First-principles data

crystal & space group & method & remark & magnetic moment [μB/atom] \\
\hline
NaWO₃F & No. 4 & r²SCAN+rVV10 & - & 0.00 \\
CeNCl & No. 129 & r2SCAN & - & 0.00 \\
YMn₂P₂ & No. 139 & r2SCAN & - & 0.00 \\
germanium dibromide & No. 60 & optB86b-vdW & - & 0.00 \\
filled skutterudite LaRu4As12 & Im-3 & r2SCAN & - & 0.00 \\
YbCu₅ & No. 191 & BEEF-vdW & - & 0.00 \\
KThF4 & Pm & r2SCAN & - & 0.00 \\
LaZnSbO & No. 129 & r²SCAN+rVV10 & - & 0.00 \\
RhBe₃ & No. 164 & r2SCAN & - & 0.00 \\
K₃Lu(O₂)₃ & No. 8 & HSE06 & - & 0.00 \\
Cs₂Be₂O₃ & No. 14 & r²SCAN+rVV10 & - & 0.00 \\
KTiF₄ & No. 63 & r2SCAN & - & 0.00 \\
thallium(I) orthovanadate & No. 31 & r2SCAN & - & 0.00 \\
Ga2SbAs & I-42d & r2SCAN & - & 0.00 \\
K2Au3Ge5 & Ibam & PBE & - & 0.00 \\
K₆Po₂Te & No. 189 & r²SCAN+rVV10 & - & 0.00 \\
Rb₃Gd₅O₉ & No. 156 & r2SCAN & - & 0.00 \\
Li₂Si₃B₂O₁₀ & No. 152 & r2SCAN & - & 0.00 \\
LiZnFeV₂O₈ & No. 8 & r²SCAN+U & - & 0.00 \\
grumiplucite (Bi₂HgS₄) & - & r²SCAN+D4 & - & 0.00 \\
CoFeO₂(OH)₂ & No. 14 & r2SCAN & - & 0.00 \\
CaCuAs & P63/mmc & r²SCAN+rVV10 & - & 0.00 \\
TaWC & No. 156 & r2SCAN & - & 0.00 \\
BaNbF₆ & No. 166 & r2SCAN & the magnetic order is undecided & 0.12 \\
CeMg₃Al₃C₃ & No. 166 & r2SCAN & - & 0.00 \\
Rb₂CdIn₄As & No. 59 & PBEsol & - & 0.00 \\
V6Pd & R-3 & PBE & - & 0.00 \\
Ba₂MnPtO₆ & No. 187 & r²SCAN+U & - & 0.00 \\
Na₃LiRe₄O₁₆ & No. 2 & HSE06 & - & 0.00 \\
RaAg₂GeS₄ & No. 121 & r2SCAN & - & 0.00 \\
Fe₂CoP & No. 82 & r2SCAN & - & 1.50 \\
BaSnN₂ & No. 166 & r2SCAN & - & 0.00 \\